Computed values

1. RuTa₃ [Pm3̄n]: DFT (LDA) unit-cell volume (8 atoms) 130.2 Å³
2. Ca₆NiSnZn [Immm]: DFT-r2SCAN unit-cell volume 1059 Å³, number of atoms in the cell 36
3. PdCuSn [P63/mmc]: DFT-r2SCAN unit-cell volume (Z = 2) 95.46 Å³
4. PdS₂SnTe₂ [P2/m]: DFT-PBEsol unit-cell volume 140.0 Å³, number of formula units Z 1, volume per atom 23.33 Å³
5. Zn5CdTe6 [P31m]: DFT-r2SCAN unit-cell volume 355.3 Å³, number of atoms in the cell 12, volume per atom 29.61 Å³
6. Mo₄TaTiW₂ [R3̄m]: EAM (force field) unit-cell volume (hexagonal axes, 24 atoms) 389.8 Å³, volume per atom 16.24 Å³
7. Mg₃PbSe₂Te₂ [Cm]: MACE-MPA-0 (machine-learned potential) unit-cell volume 522.6 Å³, number of atoms in the cell 16
8. CuNTi₂Zr [P4/mmm]: DFT-HSE06 unit-cell volume 72.71 Å³, number of formula units Z 1
9. OSc [Fm3̄m]: DFT-r2SCAN unit-cell volume 87.60 Å³, number of formula units Z 4
10. AsGa: DFT-PBEsol unit-cell volume 181.5 Å³, number of formula units Z 4
11. AsCsHg [P6₃/mmc]: HSEsol unit-cell volume 203.8 Å³, number of atoms in the cell 6
12. ordered Ba₀.₅Sr₀.₅HfO₃ [P4/mmm]: DFT-PBEsol unit-cell volume 139.9 Å³, number of atoms in the cell 10, volume per atom 13.99 Å³
13. AlRe₅V₃W [I4/mmm]: DFT-r2SCAN unit-cell volume 566.8 Å³, number of atoms in the cell 40, volume per atom 14.17 Å³
14. chalcopyrite BeP₂Si: MS1 unit-cell volume (16 atoms) 267.2 Å³
15. Al₃Ir [P6₃/mmc]: DFT-PBE unit-cell volume 116.8 Å³, number of formula units Z 2, volume per atom 14.60 Å³
16. CuIrNi₂O₆ [P1]: r²SCAN+U unit-cell volume (10 atoms) 101.6 Å³
17. B₂CLu [Pbam]: DFT-PBE unit-cell volume (Z = 4) 162.4 Å³, volume per atom 10.15 Å³
18. CsF₃Zn [Pm3̄m]: PET-MAD-S 1.6 (machine-learned potential) unit-cell volume 74.81 Å³, number of atoms in the cell 5
19. Mg₃Mn₄O₈ [R3̄m]: r²SCAN+U unit-cell volume (hexagonal axes) 474.8 Å³, number of formula units Z 3
20. InO₂Rb [C2/c]: DFT-r2SCAN unit-cell volume (16 atoms) 467.5 Å³
21. Cs₂PdPt₂Se₄ [Fmmm]: PET-OMat-S (machine-learned potential) unit-cell volume (Z = 4) 1127 Å³, volume per atom 31.29 Å³
22. ordered Sn₀.₅Ge₀.₅ [P6₃mc]: GFN1-xTB (tight binding) unit-cell volume 113.1 Å³, number of atoms in the cell 4
23. La2Ga2Si [Cmcm]: DFT-r2SCAN unit-cell volume 493.0 Å³, number of formula units Z 4
24. MnFe3Si4 [R3]: DFT-PBEsol unit-cell volume (hexagonal axes, Z = 3) 258.7 Å³, volume per atom 10.78 Å³
25. CsTlY2Se4 [P-6m2]: r²SCAN+rVV10 unit-cell volume (Z = 1) 241.4 Å³
26. Bi₂Cl₂ScTa [P2/m]: PBE+D3(BJ) unit-cell volume (Z = 1) 144.7 Å³, volume per atom 24.12 Å³
27. SrNiAl2 [R-3m]: DFT-PBEsol unit-cell volume (hexagonal axes) 256.8 Å³, number of formula units Z 3, volume per atom 21.40 Å³
28. AsInS₃ [Immm]: DFT-r2SCAN unit-cell volume (Z = 4) 521.7 Å³
29. CoCu₄S₇Si₂ [C2]: DFT-HSE06 (remark: not the ground state) unit-cell volume (Z = 2) 503.4 Å³, volume per atom 17.98 Å³
30. PbPtS₃ [Pnma]: r²SCAN+rVV10 unit-cell volume 414.0 Å³, number of formula units Z 4, volume per atom 20.70 Å³
31. GaHfMgZn [Pmmm]: r²SCAN+SOC unit-cell volume (Z = 1) 69.25 Å³
32. Co2Sb3As3 [R-3]: r²SCAN+rVV10 unit-cell volume (hexagonal axes) 1910 Å³, number of formula units Z 12